We ran r2SCAN on AlCr2Se4 [Fd-3m] and found that its real part of the dielectric function at 633 nm is 7.5 and its ε_2 at 633 nm is 3.8.